compound, space group, case, method, result
La5AgS8, F-43m, -, PET-MAD-S 1.6 (machine-learned potential), longitudinal wave speed c_L in a polycrystal 3.905 km/s; isotropic aggregate V_S 1.676 km/s; Debye temperature from elastic constants 181.2 K
MgFeRhPt, F-43m, "substitutional nickel on the rhodium site, substitution level 1/8", r2SCAN meta-GGA, ΔE_sub 0.8 eV